DFT results

Compound & Space group & Functional & Remark & Result \\
\hline
NaTl2YCl6 & R-3 & r2SCAN+rVV10 & - & cell volume (hexagonal axes, 30 atoms) 844.2 Å³ \\
tetragonal Al2FeIr2PtTi2 & P-4m2 & HSEsol & - & cell volume 108.7 Å³; number of atoms in the cell 8; volume per atom 13.59 Å³ \\
monoclinic Ti2O(AsO4)2·H2O & C2 & DFT (r2SCAN) & - & cell volume (Z = 2) 367.0 Å³ \\
orthorhombic AuO2Rb & Cmcm & DFT-PBE & - & cell volume (16 atoms) 369.6 Å³ \\
rhombohedral Al2Ga3In2P7 & R3m & hybrid DFT (HSE06) & - & cell volume (hexagonal axes, Z = 3) 916.5 Å³; volume per atom 21.82 Å³ \\
Ti12C3ON2 & Cmm2 & DFT (r2SCAN) & - & cell volume 455.7 Å³; number of formula units Z 2 \\
V2Se5 & Pmmn & rev-vdW-DF2 & - & cell volume 396.5 Å³; number of formula units Z 2; volume per atom 28.32 Å³ \\
Ni5Ag4 & I4/m & SevenNet-l3i5 (machine-learned potential) & - & cell volume 261.4 Å³; number of formula units Z 2 \\
tetragonal ErFe2Si2 & I4/mmm & DFT (r2SCAN) & doubtful: the cell isn't fully relaxed & cell volume (Z = 2) 147.8 Å³ \\
PdNi4 & I4/m & DFT-PBEsol & - & cell volume (10 atoms) 113.1 Å³ \\
rhombohedral Ga2P2Sr & R-3m & SOGGA11 & - & cell volume (hexagonal axes) 344.5 Å³; number of formula units Z 3 \\
tetragonal Co3Ni2Pt2Ru3 & P4mm & DFT-PBEsol & - & cell volume 121.8 Å³; number of atoms in the cell 10 \\
monoclinic ordered CdSnP1.5Sb0.5 & C2 & DFT (r2SCAN) & - & cell volume (16 atoms) 442.0 Å³; volume per atom 27.62 Å³ \\
orthorhombic VW & Imma & PET-OMAD-S (machine-learned potential) & - & cell volume (Z = 4) 114.4 Å³ \\
tetragonal InMg3Pt12 & P4/mmm & DFT (r2SCAN) & - & cell volume (Z = 1) 246.6 Å³ \\
monoclinic Al2GaTi3 & C2/m & SevenNet-0 (machine-learned potential) & - & cell volume 192.1 Å³; number of formula units Z 2 \\